compound  space group  theory  remark  net moment per formula unit [μB]
Na$_2$BaIrO$_4$  I$\bar{4}$m2  GGA-PBEsol  -  0.00
CdZnSi2P4  I-4  r2SCAN+rVV10  -  0.00
ScSbCo2O6  R3  SCAN+rVV10  not the ground state  6.0
Na$_3$AlSb$_2$  Ibam  r2SCAN+rVV10  -  0.00
Ir$_2$InSi$_2$  I4/mmm  r²SCAN  -  0.00
TmIr$_3$B$_3$  P6$_3$/m  GGA-PBE  4f moments left out  0.00
Ag$_3$GeF$_6$  Pnnm  r²SCAN  -  0.00
TiRhAs  Pnma  LDA  -  0.00
Fe$_5$Al$_3$  Cmmm  LDA  -  3.11
MnFeCoNi$_5$  Pmm2  r²SCAN  another spin order may be lower  11.34
BaCeI$_4$  C2/c  r2SCAN+U  -  0.00
KPdF$_6$  R$\bar{3}$  r²SCAN  -  1.00